Simulation summary

monoclinic V2PdS2Se4 (C2/m), ultrathin sheet, 1 layer; PBEsol+DMFT; electronic heat capacity coefficient γ: 6.444 mJ/(mol K²)
monoclinic FeY2C2 (C2/m), +1.5% biaxial strain in the (001) plane; PBEsol+DMFT; electronic heat capacity coefficient γ: 21.390 mJ/(mol K²)